InErRb2I6 [R-3, rhombohedral] by r2SCAN+rVV10 → hole effective mass in the ab plane 1.3 mₑ, hole effective mass along the c axis 1.3 mₑ
LuY3O6 [C2] by DFT (r2SCAN) → largest phonon frequency in the Brillouin zone 622 1/cm, frequency of the uppermost LO branch as q → 0 622 1/cm, ⟨ω_ph⟩ 319 1/cm, Debye temperature from the mean phonon frequency 611 K, maximum phonon gap width Δω_max 25 1/cm, zero-point energy 59.2 meV/atom
Ag6Te2Se [C2/c, monoclinic] by hybrid DFT (HSE06) → computed band gap of the monolayer 0.49 eV
Ni3Pd [C2/m, monoclinic], spin-polarized, FM by DFT-PBEsol → D(E) averaged from about 0.2 eV below to about 0.2 eV above E_F 1.634 states/eV per atom, mean magnitude of the group velocity on the Fermi surface 2.398 10⁵ m/s, spin polarisation in the vicinity of the Fermi level -79.56 %, largest on-site spin moment 0.724 μ_B
BaCoP2O8 [R-3, rhombohedral], at a temperature of 600 K by r2SCAN+U → phononic part of the thermal conductivity 3.0 W/(m·K), κ_lat without phonon-isotope scattering 3.0 W/(m·K), lattice thermal conductivity at a grain size of 100 nm 2.6 W/(m·K), lattice thermal diffusivity (D_lat) 1.0 mm²/s, constant-volume heat capacity 2.98 MJ/(m³ K), anharmonic phonon linewidth as a percentage of phonon frequency (weighted by heat capacity) 3.5
ZrZnSr2S5 [Cmc2_1, orthorhombic] by DFT (r2SCAN) → strontium phonon band centre 110 1/cm, zinc phonon band centre 138 1/cm, zirconium phonon band centre 147 1/cm, sulfur phonon band centre 232 1/cm
GaBa2GeN [P2_1/m, monoclinic] by r2SCAN+SOC (remark: The undoped crystal's own electrons and holes change the coefficient by 10 μV/K or more up to 10¹⁹ per cm³ at 300 K, up to 10²⁰ at 600 K and up to 10²⁰ at 900 K, and the second set's often at heavier doping and lower temperature too. Those values hang on the gap, and on giving electrons and holes the same relaxation time. r2SCAN usually makes a gap too narrow. HSE06 gives these bands a gap of 0.37 eV) → 300 K conductivity-to-relaxation-time ratio (undoped) 0.44 ×10¹⁸ per Ω m s, 600 K conductivity-to-relaxation-time ratio (undoped) 3.3 ×10¹⁸ per Ω m s, 900 K conductivity-to-relaxation-time ratio (undoped) 7.6 ×10¹⁸ per Ω m s
(110)-oriented Ni4Co surface [I4/m, tetragonal], t_film = 11.6 Å by DFT (LDA) → D(E) averaged from about 0.2 eV below to about 0.2 eV above E_F 1.471 states/eV per atom, spin polarisation in the vicinity of the Fermi level -76.92 %, largest on-site spin moment 1.685 μ_B
B2 ZnEr [Pm-3m, cubic], neutral missing Er atom (v_Er), Er-rich limit by DFT (r2SCAN) → unrelaxed formation energy E_f 2.48 eV
Al2Os [I4/mmm, tetragonal] by r2SCAN shifted to the HSE06 gap → n(E ⊥ c) at 589 nm 4.20, real part of the refractive index for E ∥ c at 589 nm 4.38
TiRh4Zn2Mg [P4/mmm], on the lattice of TiRh4Zn2Al by DFT (r2SCAN) → room-temperature resistivity 9 μΩ-cm
Pd3CoGe4 [Pm, monoclinic] by DFT (r2SCAN) → modulus of elasticity in shear 58.0 GPa, Young's modulus 152 GPa, negative ratio of transverse to axial strain 0.31, D_calc 9.04 g/cc, incompressibility K 132 GPa, universal anisotropy factor A_U 1.4
C7H6Cl4N2O2 [Cc, monoclinic] by r2SCAN+rVV10 → E above hull 207 meV/atom, atomization energy per atom 4.56 eV/atom, D_calc 1.80 g/cc
TiFeBa2O6 [Fm-3m, cubic] by r2SCAN+SOC → MAE per unit volume -0.011 MJ/m³, anisotropy energy E_ani -0.0087 meV per magnetic atom, net spin magnetization 0.37 T
KPN2 [I-42d, tetragonal] by DFT (r2SCAN) → V_zz(N) 6.80 ×10²¹ V/m², EFG asymmetry (N) 0.04, unsigned quadrupole coupling constant (QCC) of N 3.36 MHz, highest N NQR frequency 2.55 MHz
ordered Hf0.5Zr0.5Tc [Fm-3m, cubic] by derived from Eliashberg theory (on r2SCAN's linear response, with PBEsol's spin-orbit correction) → pair-breaking current density in the absence of defects 4.25 MA/cm²
thallium bismuth telluride (TlBiTe2) [R-3m, rhombohedral], hole transport by r2SCAN+SOC (remark: The undoped crystal's own electrons and holes change the coefficient by 10 μV/K or more up to 10¹⁹ per cm³ at 300 K, up to 10¹⁹ at 600 K and up to 10²⁰ at 900 K, and the second set's often at heavier doping and lower temperature too. Those values, of which some even have their sign reversed, hang on the gap, and on giving electrons and holes the same relaxation time. r2SCAN usually makes a gap too narrow. HSE06 gives these bands a gap of 0.05 eV) → Seebeck coefficient at 900 K and a carrier concentration of 1e+18 cm⁻³ -3 uV/K, Seebeck coefficient at 900 K and a carrier concentration of 1e+19 cm⁻³ 25 uV/K, Seebeck coefficient at 900 K and a carrier concentration of 1e+20 cm⁻³ 163 uV/K, Seebeck coefficient at 900 K and a carrier concentration of 1e+21 cm⁻³ 113 uV/K
Pt12TaMg3 [P4/mmm, tetragonal] by DFT (r2SCAN) → minimum magnesium–platinum bond distance d_min 2.75 angstrom, nearest-neighbour Pt–Pt distance 2.76 angstrom, minimum tantalum–platinum bond distance d_min 2.76 angstrom
PtIrMo [I4mm, tetragonal] by OFR2 → E_f -0.3 eV/atom
SrRhPtGe2 [I-4m2] by DFT (r2SCAN) → Ge 4p PDOS per atom integrated over occupied states 3.0, centre of gravity of the occupied Ge 4p states with respect to the Fermi energy -3.79 eV
Al2NiIr2CrTi2 [P-4m2, tetragonal] by PET-OMat-S (machine-learned potential) → E_f -0.7 eV/atom
SnPb3S4 [Amm2, orthorhombic], (001) plane strained biaxially by +0.8% by rVV10 → strain energy E_s 1.285 meV/atom, mean in-plane normal stress in the tension-positive convention 0.954 GPa
(100)-oriented IrRh3La2Ge4 surface [P-4m2, tetragonal], top layer LaRh2Ge2, then LaRhIrGe2 by DFT (r2SCAN) → workfunction 4.0 eV
Re6Sr2S11 [R-3c, rhombohedral], at a temperature of 300 K by DFT (r2SCAN) → phonon thermal conductivity along the a axis 1.6 W/(m·K), lattice contribution to the b-axis thermal conductivity 1.6 W/(m·K), κ_lat (c axis) 2.8 W/(m·K)